DFT results

Task: estimate the DFT (PBE) result for alpha-tin.
Answer: volume of the conventional unit cell (8 atoms) 294.7 Å³

Task: estimate the DFT (PBEsol) result for Cs<sub>4</sub>SnGeI<sub>7</sub>Cl<sub>5</sub> (P1, triclinic).
Answer: volume of the unit cell 687.8 Å³ and number of formula units Z 1

Q: What does TM give for TiSn (P6<sub>3</sub>/mmc, hexagonal)?
A: The unit-cell volume (4 atoms) is 85.88 Å³.

Task: estimate the r2SCAN meta-GGA result for Ag<sub>2</sub>S<sub>3</sub> (Fdd2, orthorhombic).
Answer: cell volume (40 atoms) 944.9 Å³

Q: What does r2SCAN meta-GGA give for Y3NiGaS7 (P63)?
A: The unit-cell volume (Z = 2) is 489.4 Å³.

Q: What does rev-vdW-DF2 give for HgPSeS<sub>2</sub> (P-1, triclinic)?
A: The cell volume (Z = 2) is 246.0 Å³.

Task: estimate the DFT (PBEsol) result for ScSbO4 (Cmmm).
Answer: volume of the unit cell 142.9 Å³ and number of atoms in the cell 12

Task: estimate the r2SCAN meta-GGA result for Mg4TiAu5 (Pmmm).
Answer: volume of the conventional unit cell (20 atoms) 347.8 Å³

Q: What does DFT-LDA give for FeTaCSe2 (P3m1)?
A: The unit cell volume is 74.44 Å³ and the number of formula units Z is 1.

Q: What does MEAM (force field) give for Si<sub>13</sub>C (Imm2, orthorhombic)?
A: The unit-cell volume (28 atoms) is 520.7 Å³ and the volume per atom is 18.60 Å³.

Task: estimate the SevenNet-0 (machine-learned potential) result for Mn6PbGaC2 (P4/mmm).
Answer: conventional cell volume 120.4 Å³, number of formula units Z 1 and volume per atom 12.04 Å³

Task: estimate the PET-MAD-S 1.6 (machine-learned potential) result for A-lanthanum oxide.
Answer: cell volume 81.47 Å³, number of formula units Z 1 and volume per atom 16.29 Å³

Q: What does DFT (PBEsol) give for MoNbRe<sub>2</sub> (C2/m, monoclinic)?
A: The conventional cell volume is 123.1 Å³, the number of formula units Z is 2 and the volume per atom is 15.39 Å³.

Q: What does PBEsol+D3(BJ)+SOC give for RbCsMgBrCl<sub>3</sub> (I4mm, tetragonal)?
A: The unit cell volume is 405.2 Å³, the number of formula units Z is 2 and the volume per atom is 28.95 Å³.

Task: estimate the DFT-LDA result for SrIrGe<sub>2</sub> (R-3m, rhombohedral).
Answer: unit cell volume (hexagonal axes, Z = 3) 243.0 Å³

Q: What does DFT-LDA give for NaH (R3m)?
A: The volume of the unit cell (hexagonal axes, Z = 6) is 157.6 Å³ and the volume per atom is 13.13 Å³.

Q: What does r2SCAN meta-GGA give for BiSnSbO6 (P312)?
A: The volume of the unit cell is 123.4 Å³ and the number of formula units Z is 1.

Task: estimate the DFT (PBEsol) result for Mo<sub>4</sub>RuAlN<sub>2</sub> (P-6m2, hexagonal).
Answer: unit cell volume (Z = 1) 98.92 Å³

Q: What does DFT (PBEsol) give for MnPtRhPd<sub>6</sub> (Cm, monoclinic) (remark: not the ground state)?
A: The unit cell volume (18 atoms) is 257.8 Å³.

Task: estimate the r2SCAN meta-GGA result for LuSc5WN8 (Immm).
Answer: conventional cell volume 364.2 Å³ and number of atoms in the cell 30

Q: What does DFT (PBEsol) give for BaAlZn<sub>2</sub>Ga<sub>2</sub> (P-3m1, trigonal)?
A: The volume of the unit cell is 125.4 Å³ and the number of formula units Z is 1.

Q: What does r2SCAN meta-GGA give for LiAgZnF<sub>6</sub> (P-31c, trigonal)?
A: The volume of the conventional unit cell (Z = 2) is 203.9 Å³.

Task: estimate the SevenNet-0+D3(BJ) (machine-learned potential) result for MgHg2Be2Te5 (Imm2).
Answer: unit cell volume (Z = 2) 574.9 Å³ and volume per atom 28.74 Å³

Q: What does HSE06 hybrid DFT give for LiYS<sub>2</sub> (C2/m, monoclinic)?
A: The unit-cell volume is 488.2 Å³ and the number of atoms in the cell is 24.